First-principles data

- GdMg (No. 123), 155Gd Mössbauer spectrum: r2SCAN isomer shift against a source in SmPd3 (Gd) 0.28 mm/s, quadrupole coupling (Gd) 1.03 mm/s, field gradient Vzz (Gd) 2.35 ×10²¹ V/m², field gradient's asymmetry (Gd) 0.00